Computed values

r2SCAN run on orthorhombic Na2CoOTe (space group Ima2) finished: magnetic moment = 0.00 μB per formula unit
rev-vdW-DF2 run on ZrCl (space group P-3m1) finished: magnetic moment per formula unit = 0.00 μB
r2SCAN+rVV10 run on Ta3InC2 (space group P63/mmc) finished: total spin moment per formula unit = 0.00 μB
PBEsol run on cubic Pd4Al5Si3 (space group P-43m) finished: magnetic moment = 0.00 μB per formula unit
r2SCAN run on orthorhombic Ta2Nb5Cr (space group Pbam) finished: total magnetic moment per formula unit = 0.00 μB
r2SCAN run on NiMoF6 (space group Fm-3m) finished: magnetic moment = 4.0 μB/formula unit
r2SCAN run on rhombohedral SrTi3N4 (space group R-3m) finished: magnetic moment = 0.00 μB per formula unit
r2SCAN run on orthorhombic W5Al2B4 (space group Immm) finished: total magnetic moment per formula unit = 0.00 μB
r2SCAN run on orthorhombic CsB2VO6 (space group Pmn21) finished: net magnetic moment = 0.00 μB per formula unit
HSE06 run on Co2PtNi (space group P4/mmm) finished: net magnetic moment = 5.33 μB per formula unit
PBEsol run on orthorhombic Ce2Cu2Cd (space group Immm) (remark: another spin order may be lower) finished: total magnetic moment = 1.49 μB/formula unit
r2SCAN+rVV10 run on hexagonal Sr4Mg3Ga5 (space group P63/mmc) finished: total spin moment = 0.00 μB/formula unit